Computed values

r2SCAN predicts that NbO (Pm-3m) has a total magnetic moment of 0.00 μB per formula unit.
PBEsol predicts that Mn2MgSe2Te (Imm2) (remark: not the ground state) has a total magnetization per formula unit of 10.00 μB.
HSE06+D3 predicts that ZnMgTe2 (I-42d) has a net moment of 0.00 μB/formula unit.
r2SCAN+rVV10 predicts that PtPdSb2Se2 (P2_1) has a magnetic moment of 0.00 μB per formula unit.